Simulation summary

crystal & space group & system & method & hole deformation potential [eV] \\
\hline
As4 Cd1 In6 Se4 & F-43m, cubic & temperature: 600, bands: hse06, carriers: holes, doping: 19 & strained cells' levels (r²SCAN, without spin-orbit coupling) & 1.9 \\
Na1 P5 & Pnma, orthorhombic & - & strained cells' levels (r²SCAN, without spin-orbit coupling) & 1.1 \\